First-principles data

With r2SCAN+rVV10, we obtain for the (112) surface of LaBi2 (I4/mmm) a vacuum work function of 3.6 eV. With PBEsol, we obtain for AlAs3In2 (Imm2) a Hill shear modulus of 30.52 GPa, a VRH Young's modulus of 78.44 GPa, a Poisson's ratio (Hill) of 0.285, an empirically estimated Vickers hardness of 4.608 GPa and a longitudinal acoustic velocity (polycrystalline average) of 4.477 km/s. With r2SCAN, we obtain for Mg2B3C (P-6m2) a total magnetic moment per atom of 0.0 Bohr magnetons per atom. Calculations on In3W (Fm-3m) with r2SCAN yield a crystallographic density Dx of 10.43 g/cm³, a mean NN distance of 3.011 angstrom, an a-axis length of 6.955 angstrom, a mean interatomic distance between tungsten and its 8 nearest neighbouring atoms of 3.011 angstrom and a mean interatomic distance between indium and its 8 nearest neighbouring atoms of 3.011 angstrom. With r2SCAN, we obtain for LiO3Sb (Pnna) (remark: without LO-TO splitting) a highest Γ-point phonon frequency of 782 cm⁻¹. With r2SCAN+U+rVV10, we obtain for BrCl2Fe (Pnnm) a site magnetic moment (max.) of 3.98 μB, a saturation magnetic polarisation Js of 0.00 T and an energy of the lowest non-ferromagnetic order relative to the ferromagnetic state of -84 meV per magnetic atom. With r2SCAN, we obtain for Na3O3SeV (R3c) a crystallographic density Dx of 3.09 g/cm³, a decomposition energy (negative if stable) of -25 meV atom⁻¹ and a cohesive energy (E_coh) of 4.44 eV per atom. Calculations on BrIrTe (P42/mmc) with r2SCAN+rVV10 yield a formation energy per atom of -0.3 eV per atom.